Simulation summary

* IrInCa$_2$O$_6$ (No. 14): DFT (r2SCAN) distance to the convex hull 36 meV/atom, cohesive energy (E$_{coh}$) 5.17 eV atom⁻¹, crystallographic density D$_x$ 6.56 g/cm³, ΔE$_f$ with SOC -2.112 eV atom⁻¹
* FeNiPt2 (I4/mmm): DFT (r2SCAN) CIE 1976 lightness 85, a* value 1, CIELAB b* -1, colour coordinate C* (CIELAB) 1
* AlGaAg$_2$Se$_4$ (No. 82), Si atom occupying a Ga lattice site, in the growth limit that most favours this defect: r²SCAN+rVV10 with HSE06 band edges E$_{form}$ (E$_F$ at midgap) 0.58 eV
* Ti$_3$Zr$_3$N (No. 227): DFT (r2SCAN) volume per atom 17.6 A^3/atom
* Au$_3$La$_2$Si (No. 25): DFT (r2SCAN) C$_{44}$ 34.7 GPa, C$_{55}$ 10.8 GPa, C$_{66}$ 25.4 GPa
* AgCs$_3$F$_6$ (No. 2), at 4 GPa: DFT (PBEsol) (remark: doubtful: the cells may be in different spin or electronic states, so their differences needn't come from the stated change; without LO-TO splitting) highest-frequency Γ mode without LO–TO splitting 582 cm-1
* AlSiCN (No. 156): evGW0 from r²SCAN minimum direct band gap (evGW0) 6.00 eV
* BiGaO3 (Cm): DFT (r2SCAN) theoretical smallest valence-to-conduction band separation at the same k-point 3.45 eV
* C$_{20}$H$_{18}$O$_8$ (No. 2): r²SCAN+rVV10 hole mass along an axis tilted 13° from [1$\bar{1}$0] 2.0 m0, hole mass along an axis tilted 25° from [11$\bar{1}$] 9.4 m0, hole band mass in a direction inclined at 7° to [001] 18 m0
* Ru$_2$HfTe$_6$ (No. 6): r²SCAN+rVV10 volume per atom 25.2 A^3/atom
* Tc$_3$RbBr$_{10}$ (No. 12): r²SCAN+rVV10 electric field gradient V$_{zz}$ at Rb 3.33 ×10²¹ V/m², asymmetry parameter η of the Rb EFG tensor 0.23, magnitude of the Rb quadrupole coupling constant 10.7 MHz, highest-frequency Rb NQR line 5.42 MHz
* chalcopyrite copper aluminum sulfide (No. 122): r²SCANh enthalpy of formation -1.02 eV atom⁻¹
* Ni7InSb2 (I4/mmm): DFT (r2SCAN) imaginary part of the dielectric constant due to interband transitions at 3 eV 9.4, imaginary part of the dielectric constant due to interband transitions at 5 eV 7.0
* GeVTe$_3$ (No. 148), lattice fixed to that of GeCrTe$_3$: hybrid DFT (HSE06) highest spin moment of any atom 2.113 Bohr magnetons
* Mo$_2$GdTlO$_8$ (No. 164): hybrid DFT (HSE06) theoretical VBM–CBM gap 4.99 eV
* ZrCoNi4 (F-43m): r²SCAN + spin-orbit coupling orbital moment of Zr for a-axis magnetisation -0.002 Bohr magnetons, orbital moment of Co for a-axis magnetisation 0.073 Bohr magnetons, orbital moment of Ni for a-axis magnetisation 0.016 Bohr magnetons
* C$_{12}$H$_8$Cu$_2$N$_4$S$_3$ (No. 13): r²SCAN + spin-orbit coupling hole-band spin splitting 0.00 meV, valence-band linear Rashba/Dresselhaus spin-splitting coefficient 0.00 eV Å, energy separation of the spin-split conduction bands 0.00 meV, spin-splitting coefficient α for conduction electrons 0.00 eV Å
* Sn$_2$Te$_5$ (No. 12): r²SCAN+rVV10 C$_{44}$ 14.6 GPa, C$_{55}$ 10.9 GPa, C$_{66}$ 11.8 GPa, C$_{15}$ 7.3 GPa, C$_{25}$ -5.8 GPa, C$_{35}$ -1.2 GPa
* PdHfAs (No. 189): DFT (r2SCAN) pressure coefficient of the highest-frequency mode 2.4 cm-1/GPa, mode Grüneisen parameter of the highest-frequency phonon 1.56, minimum of −∂ln ω$_i$/∂ln V over modes with ω$_i$ ≥ 50 cm-1 1.56, bulk modulus (K) 157 GPa
* Fm-3m YH2(110) on Pnnm FeAs2(010): r²SCAN+rVV10 with HSE06 band edges (remark: this method failed a lab check: a barrier's change between two metals on one substrate) electron Schottky barrier 0.40 eV, hole Schottky barrier 0.92 eV
* TiMg$_6$O$_8$ (No. 225), N atom occupying an O lattice site, 24e position (0.23, 0, 0), grown under conditions most conducive to this defect: r²SCAN with HSE06 band edges E$_{form}$ (E$_F$ at midgap) 2.44 eV
* V2Pd9Ga (P4/mmm): DFT (r2SCAN) V-3d N(E$_F$) per eV per V atom 1.09, Pd-4d N(E$_F$) per eV per Pd atom 0.42, Ga-4s N(E$_F$) per eV per Ga atom 0.055, Ga-4p N(E$_F$) per eV per Ga atom 0.14
* Ga$_4$Sc$_2$Ca (No. 71): DFT (r2SCAN) hyperbolic spectral bandwidth Δ(ħω) 0.00 eV, ⟨ε$_2$^inter⟩ (800–2500 nm) 25
* Ni2CoSb (P4/mmm): DFT (r2SCAN) ratio of absorption cross-section to particle volume for a small sphere suspended in water at wavelengths of 400 to 700 nm 17 μm²/μm³, ratio of absorption cross-section to particle volume for a small sphere suspended in water at wavelengths of 700 to 1350 nm 4.7 μm²/μm³
* antimony(III) sulfide (No. 12), Cl atom occupying a S lattice site, 4i site at (0.43, 0, 0.15): hybrid DFT (HSE06) (+1/-1) defect level above the top of the valence band 1.44 eV, (+1/-1) defect level below the bottom of the conduction band 0.32 eV
* Y$_2$DyCs$_3$Se$_6$ (No. 12): r²SCAN+rVV10 conduction-band effective mass 0.47 m0
* Pt$_5$NiSc$_4$ (No. 12): DFT (r2SCAN) hyperbolic spectral bandwidth Δ(ħω) 0.00 eV, ⟨ε$_2$^inter⟩ (800–2500 nm) 39
* Al$_3$Mg$_9$La (No. 12): DFT (r2SCAN) unscreened Drude plasma energy 4.19 eV, lowest bare plasma energy over all polarisations 3.41 eV, lowest plasmon energy 11.80 eV, quasi-static Q$_{LSPR}$ (−ε$_1$/ε$_2$) at 633 nm 0.95, absorptance averaged over the solar spectrum in the opaque limit 24 %, daylight transmission at 10 nm thickness 18 %
* Ga3AsS3 (P2221): r²SCAN+rVV10 volume per atom 21.7 A^3/atom
* VTiCa$_2$O$_6$ (No. 14): r²SCAN+U shear modulus G 107 GPa, Young modulus 271 GPa, Poisson's ratio 0.26, crystallographic density D$_x$ 4.16 g/cm³, bulk modulus −V(∂P/∂V) 190 GPa, Ranganathan–Ostoja-Starzewski anisotropy index 0.07
* La3NdO4Se3 (Amm2): r²SCAN shifted to the HSE06 gap refractive index in the long-wavelength limit 2.61, ion-clamped dielectric constant 6.82, index of refraction at 589 nm 3.17, long-wavelength birefringence 0.958, birefringence at a wavelength of 589 nm 2.044, photon energy at which the direct absorption coefficient reaches 1 μm⁻¹ 2.34 eV
* AlFeCoO$_4$ (No. 76): r²SCAN+U magnetic moment 1.14 μB per atom [measured: AlFeCoO4 (spinel, Fd-3m): saturation moment per atom 0.133 μB (0 K)]